Computed values

r2SCAN meta-GGA run on AuSn4 in which Pt and Sb respectively replace 1 of 4 Au and 2 of 16 Sn atoms finished: volume change on formation from the elements = -1.99 %, Δ_fH = -0.111 eV/atom, energy relative to competing phases = 0.055 eV/atom
r2SCAN meta-GGA run on Gd2Ir2Cu (Immm) finished: ΔE_hull = 0.0 meV per atom, cohesive energy = 5.90 eV atom⁻¹, DOS at E_F = 0.54 per eV per atom, γ_band = 6.40 mJ/(mol K²), crystallographic density D_x = 12.82 g/cm3, DFT+SOC formation energy = -0.649 eV atom⁻¹
r2SCAN meta-GGA run on VMnAl (P4/nmm) finished: cohesive energy = 4.05 eV atom⁻¹, DOS at E_F = 0.60 per eV per atom, γ_band = 4.23 mJ/(mol K²), crystallographic density D_x = 5.28 g/cm3
first-order quasi-harmonic phonons in HSE06 (with r²SCAN's k-mesh correction) run on hafnium germanate (HfGeO4) (I4_1/amd) finished: mean linear thermal expansivity α_V/3 at 300 K from HSE06 = 2.9 10⁻⁶/K, mean linear thermal expansion coefficient from 300 to 1000 K calculated with HSE06 = 3.9 10⁻⁶/K, HSE06 Grüneisen parameter γ at 300 K = 0.71, thermal pressure coefficient γ_V at 300 K calculated with HSE06 = 1.84 MPa/K, HSE06 bulk modulus (Reuss average) at 300 K = 212.0 GPa, specific heat at constant pressure at 300 K calculated with HSE06 = 109.2 J/(mol K); vs measured: HfGeO4 (I41/a): bulk modulus = 242 GPa
r²SCAN+rVV10 run on amorphous Si77B23 oxynitride with 48% N (remark: a learned potential made the glass) finished: vibrational entropy at 300 K = 1.37 k_B per atom, zero-point energy = 114 meV per atom
r2SCAN meta-GGA run on Mg2SnS4 (Pnma) finished: heat capacity at 50 K and constant volume = 34.3 J/(mol K), heat capacity at 100 K and constant volume = 87.5 J/(mol K), heat capacity at 200 K and constant volume = 140.0 J/(mol K), heat capacity at 298 K and constant volume = 156.8 J/(mol K), heat capacity at 600 K and constant volume = 170.1 J/(mol K), heat capacity at 1000 K and constant volume = 172.9 J/(mol K)
r2SCAN meta-GGA run on dicopper tin trisulfide (Cu2SnS3) (Cmc2_1) finished: heat capacity at 50 K and constant volume = 45.6 J/(mol K), heat capacity at 100 K and constant volume = 86.4 J/(mol K), heat capacity at 200 K and constant volume = 125.4 J/(mol K), heat capacity at 298 K and constant volume = 137.4 J/(mol K), heat capacity at 600 K and constant volume = 146.4 J/(mol K), heat capacity at 1000 K and constant volume = 148.2 J/(mol K); vs measured: Cu2SnS3 (phase not stated): heat capacity = 151 J/(mol K) (300 K)
r2SCAN meta-GGA run on YNiPb (Pnma) finished: ΔE_hull = 0.0 meV per atom, cohesive energy = 4.37 eV atom⁻¹, DOS at E_F = 0.49 per eV per atom, γ_band = 3.51 mJ/(mol K²), crystallographic density D_x = 9.31 g/cm3, DFT+SOC formation energy = -0.512 eV atom⁻¹
DFT (PBEsol) run on PbSn2Te3 (P-3m1) finished: min. optical phonon freq. at Γ (imag. as negative) = 27.66 cm^-1, α_V/3 (300 K) = 19.05 10⁻⁶/K, in-plane (⊥ c) coefficient of linear thermal expansion at 300 K = 20.02 10⁻⁶/K, CTE ∥ c at 300 K = 17.12 10⁻⁶/K, thermodynamic Grüneisen parameter γ_th at 300 K = 2.067, C_P(T = 300 K) = 153.06 J/(mol K)
r2SCAN meta-GGA run on La2MgAl (P4/mmm) finished: ΔE_hull = 38 meV per atom, cohesive energy = 3.55 eV atom⁻¹, DOS at E_F = 0.89 per eV per atom, γ_band = 8.40 mJ/(mol K²), crystallographic density D_x = 4.61 g/cm3
r2SCAN meta-GGA run on TaSi (P2_13) finished: min. optical phonon freq. at Γ (imag. as negative) = 118.0 cm^-1, α_V/3 (300 K) = 5.884 10⁻⁶/K, thermodynamic Grüneisen parameter γ_th at 300 K = 1.511, C_P(T = 300 K) = 45.50 J/(mol K), entropy at 298.15 K = 55.68 J/(mol K)
PBEsol+DMFT run on SrYMg4Co2 (Amm2) finished: Sommerfeld coefficient γ = 22.312 mJ/(mol K²)
r²SCAN+U run on NiInF6 (P-1) finished: heat capacity at 50 K and constant volume = 29.6 J/(mol K), heat capacity at 100 K and constant volume = 77.6 J/(mol K), heat capacity at 200 K and constant volume = 137.6 J/(mol K), heat capacity at 298 K and constant volume = 164.8 J/(mol K), heat capacity at 600 K and constant volume = 189.6 J/(mol K), heat capacity at 1000 K and constant volume = 196.0 J/(mol K)
PBEsol+DMFT run on iron digermanide (FeGe2) (I4/mcm), at 9 GPa finished: Sommerfeld coefficient γ = 26.238 mJ/(mol K²)
r2SCAN meta-GGA run on Sc5AsS5 (C2/m) finished: ΔE_hull = 11 meV per atom, cohesive energy = 5.53 eV atom⁻¹, DOS at E_F = 0.31 per eV per atom, γ_band = 8.0 mJ/(mol K²), crystallographic density D_x = 3.52 g/cm3
r2SCAN meta-GGA run on Sc8RhPd2 (C2/m) finished: ΔE_hull = 19 meV per atom, cohesive energy = 4.72 eV atom⁻¹, DOS at E_F = 0.87 per eV per atom, γ_band = 22.5 mJ/(mol K²), crystallographic density D_x = 4.91 g/cm3